Computed values

| Formula | Space group | Theory | Total magnetic moment [μB/formula unit] |
|---|---|---|---|
| BiCuLaAs | P4/nmm | PBEsol | 0.00 |
| Al6PtPd2 | P-3m1 | r2SCAN | 0.00 |